| compound | symmetry | theory | result | expt. |
|---|---|---|---|---|
| SnCaTe2 | P4/mmm, no. 123 | r²SCAN+rVV10 | ρ_calc 5.37 g/cm^3; formation energy with respect to competing phases 14 meV/atom; cohesive energy per atom 3.76 eV atom⁻¹ | - |
| K2Si4O9 | P-3, no. 147 | r²SCAN+rVV10 | ρ_calc 2.34 g/cm^3; formation energy with respect to competing phases 48 meV/atom; cohesive energy per atom 5.98 eV atom⁻¹ | K2Si4O9 (phase not stated): density 2.335 g/cm³ |
| WVN2 | Imm2, no. 44 | DFT (PBEsol) | cell length a 2.799 Å; unit-cell edge length b 5.465 Å; c 4.828 Å; ρ_calc 11.82 g/cm^3; mean distance to the closest neighbouring atom 2.106 Å | - |
| RhIr3PbB4 | P-1 | DFT (PBE) | ρ_calc 13.07 g/cm^3; formation energy with respect to competing phases 75 meV/atom; cohesive energy per atom 6.34 eV atom⁻¹; N(EF) 0.33 per eV per atom | - |